DFT results

According to TM, Rb6Te2SeS (P3, #143) has a conventional cell volume of 402.8 Å³ and a number of formula units Z of 1.
At the DFT-r2SCAN level, CaMnHf2Se6 (Cmc21, #36) shows a unit-cell volume of 974.0 Å³ and a number of atoms in the cell of 40.
At the DFT-r2SCAN level, Ge3SeTe2 (P3m1, #156) shows a cell volume V of 159.0 Å³, a number of atoms in the cell of 6 and a volume per atom of 26.50 Å³.
According to DFT-r2SCAN, LiLaSnP2 (P21/m, #11) has a unit cell volume (10 atoms) of 228.8 Å³ and a volume per atom of 22.88 Å³.